Simulation summary

| Compound | Space group | Case | Functional | Remark | Result |
|---|---|---|---|---|---|
| monoclinic barium magnesium disilicate | - | point defect Li(Mg) | DD-RSH-CAM | further charges may be stable | E(0/-) - E_VBM 2.61 eV; E_CBM - E(0/-) 5.85 eV |
| B-Ta2O5 | C2/c | Pt on Ta's site | HSE | further charges may be stable | E(2+/0) - E_VBM 0.75 eV; E_CBM - E(2+/0) 3.95 eV; E(0/-) - E_VBM 1.43 eV; E_CBM - E(0/-) 3.27 eV; E(-/2-) - E_VBM 3.66 eV; E_CBM - E(-/2-) 1.05 eV |